r2SCAN+D4 predicts that RaBON (R-3c) has a bulk modulus B of 75 GPa.
r2SCAN+rVV10 gives AgNpH2Cl8 (P-1) a CBM effective mass of 3.90 m0.